DFT results

Formula	Theory	Remark	Modulus of elasticity [GPa]	Mean bond length [Å]	E_form [eV atom⁻¹]	Pressure [GPa]
amorphous SiC₀.₈₁₈ (mass density 2.680 g cm⁻³)	r2SCAN+rVV10	a learned potential made the glass	238.658	1.978	0.207	-9.073